Simulation summary

bismuth indate (R3c, No. 161), conduction-band electrons | HSE06 + spin-orbit coupling | Seebeck coefficient at 900 K (doping 1e+18 per cm³) -757 μV/K | Seebeck coefficient at 900 K (doping 1e+19 per cm³) -559 μV/K | Seebeck coefficient at 900 K (doping 1e+20 per cm³) -361 μV/K | Seebeck coefficient at 900 K (doping 1e+21 per cm³) -167 μV/K
Ta4AlC2S (P-6m2) | r²SCAN | absorption of a small sphere in water (400 to 700 nm) 16 μm²/μm³ | absorption of a small sphere in water (700 to 1350 nm) 4.8 μm²/μm³
ilmenite-type ZnSnO3 (R-3), Ti substituting for Sn, 1 in 8 | GGA-PBEsol | substitution energy -4.10 eV
cubic scandia (Ia-3, No. 206), Si(Sc)–Si(Sc) pair | HSE (remark: some electrons of Si_Sc–Si_Sc(-4) may be the host's own) | net spin moment (charge -4) 0 μB
Sc5RuZn4 (P4/mmm, No. 123) | r²SCAN | interband ε2 (3 eV) 12 | interband ε2 (5 eV) 8.7
Ni2AsTe2 (P63/mmc) | r2SCAN+rVV10 | field gradient Vzz (Ni) -0.50 ×10²¹ V/m² | field gradient's asymmetry (Ni) 0.00 | quadrupole coupling size (Ni) 1.96 MHz | highest NQR line (Ni) 0.982 MHz | field gradient Vzz (As) 11.9 ×10²¹ V/m² | field gradient's asymmetry (As) 0.00
K2ZnCr2O8·2H2O (C2/c, No. 15) | r²SCAN | electron density of states mass 8.9 m_e | effective density of conduction states at 300 K 6.7e+20 per cm³ | distance to the next conduction band 0.00 eV | hole mass 10 m_e | hole density of states mass 8.0 m_e | effective density of valence states at 300 K 5.7e+20 per cm³
Nb2Mn3Ru (P63/mmc, No. 194) | r²SCAN | quadrupole coupling size (Mn) 17.9 MHz | highest NQR line (Mn) 5.29 MHz | field gradient Vzz (Ru) -2.66 ×10²¹ V/m² | field gradient's asymmetry (Ru) 0.25 | quadrupole coupling size (Ru) 29.6 MHz | highest NQR line (Ru) 8.77 MHz
2-MnP4 (P-1), S on P's site, site 2i at 0.24 0.83 0.12 | r2SCAN with HSE06 band edges | transition level above valence band (+1/0) 0.88 eV | transition level below conduction band (+1/0) 0.66 eV
Cu2WO4 (P-1, No. 2), F(O) center, site 2i at 0.49 0.45 0.66 | r2SCAN with HSE06 band edges | zero phonon line (hole capture at charge 0) 1.40 eV | relaxation energy (hole capture at charge 0) 0.40 eV | mean phonon energy (hole capture at charge 0) 60 meV | emission peak if radiative (hole capture at charge 0) 1.01 eV | emission width at 300 K (hole capture at charge 0) 0.40 eV
zinc orthotitanate (101) (Imma, No. 74), outermost layer a half layer of Zn, subsurface Zn and 4 O, from the bulk band edges | r²SCAN | surface ionization energy 4.81 eV
VMoFe2 (P4/mmm, No. 123) | optB86b-vdW | density of states within about 0.2 eV of the Fermi level 0.579 states/eV per atom | mean Fermi velocity 3.471 10⁵ m/s
ThOSe (P4/nmm), temperature: 300 | Boltzmann equation in the hybrid HSE06 | mean lattice thermal conductivity at 300 K by the Boltzmann equation in HSE06 7.93 W/(m K) | lattice thermal conductivity in its worst direction at 300 K by the Boltzmann equation in HSE06 4.79 W/(m K) | ratio of the best direction's lattice thermal conductivity to the worst's at 300 K by the Boltzmann equation in HSE06 1.99 | mean width of the phonons, as a share of their frequency, at 300 K by the Boltzmann equation in HSE06 1.12 % | share of the lattice thermal conductivity that is tunnelling between modes at 300 K by the Boltzmann equation in HSE06 1.49 %
orthorhombic YTiO3, neutral V(O) center, site 8d at 0.19 0.56 0.69, O-rich | r2SCAN+U | change of net moment 0.0 μB
LaPtGe2Al (I4mm, No. 107) | r²SCAN | volume 20.2 Å³/atom
Mg2NF (101) (I41/amd) deposited on RbLuSe2 (0001) (R-3m) | r2SCAN+rVV10 with HSE06 band edges | valence offset (film less substrate) -2.38 eV | conduction offset (film less substrate) -1.37 eV
Bi(SeO3)Cl (Pnma, No. 62) | r²SCAN | mean Bader basin volume (Bi) 18.6 Å³ | mean Bader basin volume (Se) 17.1 Å³ | mean Bader basin volume (Cl) 30.4 Å³ | mean Bader basin volume (O) 15.1 Å³
MgCr2O2(PO4)2 (P1, No. 1) | r2SCAN+U | Curie Weiss temperature 1110 K
PdRh3Te6 (R3, No. 146) | r²SCAN | plasma frequency 2.62 eV | rms Fermi velocity 3.19 ×10⁵ m/s | resistivity times mean free path 24.2 ×10⁻¹⁶ Ω m² | lowest plasma frequency 2.56 eV | highest plasma frequency 2.75 eV | resistivity times mean free path along best axis 22.6 ×10⁻¹⁶ Ω m²
EuMgPb2 (P4/mmm, No. 123) | r²SCAN | nearest neighbours (Eu–Pb) 3.37 Å | nearest neighbours (Mg–Pb) 3.37 Å
MnRhAs (P-62m), (11-21) surface, ending in RhAs over Mn | r²SCAN | work function 4.58 eV
Au (111) (Fm-3m) grown on Ca2Si (001) (Pnma), fit 4 | r2SCAN+rVV10 | shortest distance across 2.44 Å | interface dipole 2.58 eV
InCrO2 (R-3m, No. 166) | PBEsol+DMFT | largest lasting moment of a d shell in the paramagnet 2.913 μB | largest instantaneous moment of a d shell 3.060 μB
ZrSeS (P3m1, No. 156) | revPBE (remark: it relaxed far from the starting structure) | lattice constant a 3.769 Å | lattice constant c 8.752 Å
ferruccite (NaBF4) (Cmcm), at 1.5 GPa | PBE0 | computed smallest direct gap 11.57 eV
rock-salt CsF (Fm-3m) | r2SCAN0 | formation energy -2.88 eV/atom [expt.: formation enthalpy -130.3 kcal/mol (298 K)]
CaPtGe2 (Immm, No. 71), hole-type charge carriers | r2SCAN + spin-orbit coupling (remark: The undoped crystal's own electrons and holes change the coefficient by 10 μV/K or more up to 10²¹ per cm³ at 300 K, up to 10²¹ at 600 K and up to 10²¹ at 900 K, and the second set's often at heavier doping and lower temperature too. Those values, of which some even have their sign reversed, hang on the overlap, and on giving electrons and holes the same relaxation time. HSE06 gives these bands no gap) | Seebeck coefficient at 900 K (doping 1e+18 per cm³) -14 μV/K | Seebeck coefficient at 900 K (doping 1e+19 per cm³) -14 μV/K | Seebeck coefficient at 900 K (doping 1e+20 per cm³) -14 μV/K | Seebeck coefficient at 900 K (doping 1e+21 per cm³) -16 μV/K
Hf2Co2Ir2GaAl (P-4m2), (001) surface, ending in half a plane of HfGa over CoIr | r²SCAN | tensile surface stress averaged over directions 3.2 N/m
RbBi (P21/c, No. 14) | r2SCAN+rVV10 | nearest neighbours (Bi–Bi) 3.02 Å | nearest neighbours (Rb–Bi) 3.70 Å
carbon disulphide (P63/mmc, No. 194) | DFT-LDA | volume 12.9 Å³/atom
C4H6ClN3O5 (Pca21) | r2SCAN+rVV10 | electron effective mass 7.40 m_e
VPd12 (Im-3) | Meep, on r2SCAN | wire-grid extinction ratio at 248 nm 19.8 dB | wire-grid transmittance at 248 nm 45 %